HSE06 hybrid DFT predicts that SrMg$_{2}$As$_{2}$O$_{8}$ in R$\bar{3}$, No. 148 has a unit cell volume (hexagonal axes, 39 atoms) of 483.9 Å³.

r2SCAN meta-GGA predicts that NiIrF$_{6}$ in P$\bar{3}$1c, No. 163 has a unit cell volume (Z = 2) of 187.8 Å³.

r2SCAN+D3(BJ) gives C$_{14}$H$_{14}$Cl$_{2}$HgN$_{2}$O in P$\bar{1}$, No. 2 a unit cell volume of 740.3 Å³, a number of formula units Z of 2 and a volume per atom of 10.89 Å³.

SevenNet-l3i5 (machine-learned potential) gives Y$_{2}$InP in R$\bar{3}$m, No. 166 a unit cell volume (hexagonal axes, 12 atoms) of 312.5 Å³.

r2SCAN+D3(BJ) predicts that MoSeS in C2/m, No. 12 has a unit cell volume of 461.8 Å³ and a number of formula units Z of 8.

r2SCAN meta-GGA predicts that IrPt$_{2}$Al$_{3}$ in P4/mmm, No. 123 has a unit cell volume (6 atoms) of 84.60 Å³ and a volume per atom of 14.10 Å³.

rev-vdW-DF2 gives SnTiMoTe$_{6}$ in Cm, No. 8 a unit cell volume (18 atoms) of 493.1 Å³ and a volume per atom of 27.40 Å³.

PET-OMAD-S (machine-learned potential) gives AlIn$_{2}$N$_{3}$ in Imm2, No. 44 a unit cell volume (12 atoms) of 163.6 Å³.

TPSS gives YAlO3 in I4/mcm a unit cell volume of 202.7 Å³ and a number of atoms in the cell of 20.

PET-MAD-S 1.6 (machine-learned potential) gives Mg3CdSe4 in P-43m a unit cell volume of 215.4 Å³ and a number of formula units Z of 1.

DFT (PBE) predicts that GeS$_{2}$ in I$\bar{4}$2d, No. 122 has a unit cell volume (12 atoms) of 305.3 Å³.

r2SCAN+rVV10 gives MgZnBeS$_{3}$ in R3m, No. 160 a unit cell volume (hexagonal axes, 18 atoms) of 336.4 Å³ and a volume per atom of 18.69 Å³.